Computed values

compound; case; functional; electron affinity [eV]
Y2Ge3N4O3; (100)-oriented slab, about 8 Å thick (on the ordered crystal's own axes), with P for the outermost N; MS-B86bl; 5.02